crystal; space group; case; theory; remark; result; observed
Sr4Sn4O11; Pm; -; r2SCAN + SOC; The undoped crystal's own electrons and holes change the coefficient by 10 μV/K or more up to 10¹⁹ per cm³ at 600 K and up to 10²⁰ at 900 K, and the second set's often at heavier doping and lower temperature too. Those values, of which some even have their sign reversed, hang on the gap, and on giving electrons and holes the same relaxation time. r2SCAN usually makes a gap too narrow. HSE06 gives these bands a gap of 0.64 eV; "undoped Seebeck coefficient (best conducting, 300 K) -584 μV/K; undoped Seebeck coefficient (best conducting, 600 K) -362 μV/K; undoped Seebeck coefficient (best conducting, 900 K) -288 μV/K; undoped Seebeck coefficient (second, 300 K) -74 μV/K; undoped Seebeck coefficient (second, 600 K) -38 μV/K; undoped Seebeck coefficient (second, 900 K) -31 μV/K"; -
CdMgTe₂; I4̄2d, no. 122; n-type carriers; r2SCAN + SOC; -; highest power factor over relaxation time (with a coefficient of at least 100 microvolt per K, 900 K) 7.7 ×10¹⁰ W/(m K² s); -
Fe₄NiO₈Zn; R3m, no. 160; -; r2SCAN+U; -; calculated least direct gap 2.28 eV; Ni0.5Zn0.5Fe2O4 (alloy, Fd-3m): optical gap 1.98 eV (ceramic, direct, sintered at 900 C)
cubic gallium antimonide (110)/tetragonal InGaAs₂(112) [zincblende (110)] stack, fit 2; -; -; r2SCAN+rVV10; -; "work of separation 1.43 J/m²; shortest distance across 2.44 Å; interface dipole -0.05 eV"; -
Be₈PtTe₃₂Zn₂₃; P4̄2m, no. 111; -; HSEsol; -; net magnetic moment 0.00 μB/atom; -
CsO₈S₂Tl; P3̄, no. 147; -; r2SCAN shifted to the HSE06 gap; -; "refractive index at long wavelengths 1.68; electronic permittivity 2.81; refractive index at 589 nm 1.70; birefringence at long wavelengths 0.035; birefringence at 589 nm 0.042; Abbe number 32"; -
InSnY₂; P4/mmm, no. 123; -; DFT (r2SCAN); -; "interband ε2 (0.5 eV) 58; interband ε2 (0.75 eV) 28; interband ε2 (1 eV) 26; interband ε2 (1.25 eV) 17; interband ε2 (1.5 eV) 15; interband ε2 (2 eV) 18"; -
Cl₆KPuZn; P3̄1c, no. 163; -; r2SCAN+rVV10; -; "energy above hull 67 meV/atom; cohesive energy 3.63 eV/atom; density 3.61 g/cm³; formation energy with spin-orbit coupling -2.047 eV/atom"; -
Cu2SiS2Se; Imm2; -; DFT (PBEsol); -; calculated band gap 0.28 eV; -
Ag₃Ca₂Sn; Fmmm, no. 69; -; DFT (r2SCAN); -; states at the Fermi level 0.32 per eV per atom; -
Sc6GeC2S3; C2/m; -; DFT (r2SCAN); -; "shear modulus 76.1 GPa; Young's modulus 185 GPa; Poisson ratio 0.22; density 3.83 g/cm³; hydrostatic bulk modulus 109 GPa; universal anisotropy index 0.13"; -
Al₂Cu₄Ni; R3m, no. 160; -; EV93; -; density of states within about 0.2 eV of the Fermi level 0.396 states/eV per atom; -
In₄Li₅; P3̄m1, no. 164; -; DFT (r2SCAN); -; bulk modulus 36 GPa; -
BiLa₄Sb₃; I4/mmm, no. 139; Si atom occupying a Sb lattice site (site 2 of 2), substitution level 1/12; DFT (PBEsol); -; substitution energy 1.98 eV; -
Na2YPuO6; R3; -; DFT (r2SCAN); -; "energy above hull 33 meV/atom; cohesive energy 5.33 eV/atom; density 5.73 g/cm³; formation energy with spin-orbit coupling -2.737 eV/atom"; -
InNiSc₂; P4/mmm, no. 123; -; DFT (PBEsol); -; volume 18.5 Å³/atom; -